Computed values

| Crystal | Space group | Method | Remark | Result |
|---|---|---|---|---|
| CaLaRh4In2 | #187 | r2SCAN | - | volume of the conventional unit cell 163.8 Å³; number of formula units Z 1 |
| BaPt4Mg | F-43m | HSE06 | - | unit cell volume (Z = 4) 462.0 Å³ |
| Nb4VN5 | #187 | LDA | - | cell volume 100.5 Å³; number of atoms in the cell 10 |
| NbNi2Si2 | #139 | r2SCAN | - | unit cell volume 127.6 Å³; number of atoms in the cell 10 |
| ZrV2WC2 | #51 | MACE-MPA-0 (machine-learned potential) | - | volume of the conventional unit cell (Z = 2) 150.1 Å³ |
| Ga2AlBSb4 | P-42m | PBEsol | - | cell volume 205.7 Å³; number of atoms in the cell 8 |
| Ag2Sb8O21 | #12 | SevenNet-l3i5 (machine-learned potential) | - | unit cell volume (Z = 2) 746.4 Å³ |
| Ta4GaC2 | #63 | r2SCAN | - | cell volume (Z = 4) 383.6 Å³; volume per atom 13.70 Å³ |
| Eu3La2Ir3Al2 | #199 | PBE+U | - | cell volume V (Z = 4) 1011 Å³ |
| Ca3Pd2Zn4 | C2/m | r2SCAN | - | unit cell volume (18 atoms) 375.8 Å³ |
| SrCdH2O2F2 | #6 | SevenNet-0 (machine-learned potential) | - | unit cell volume (8 atoms) 108.0 Å³; volume per atom 13.49 Å³ |
| ScPt2Ga | #123 | rev-vdW-DF2 | - | unit cell volume 65.60 Å³; number of atoms in the cell 4; volume per atom 16.40 Å³ |
| LaFe3O6 | #156 | PBEsol | not the ground state | volume of the unit cell 123.2 Å³; number of atoms in the cell 10 |
| CaY2Au2ZnIn3 | #44 | HSE06 | - | unit cell volume (Z = 4) 827.2 Å³; volume per atom 22.98 Å³ |
| Na6BrCl5 | #12 | r2SCAN | - | conventional cell volume (Z = 2) 546.2 Å³ |
| Mg4Pt2PdAg | R-3m | r2SCAN | - | volume of the conventional unit cell (hexagonal axes) 385.7 Å³; number of atoms in the cell 24 |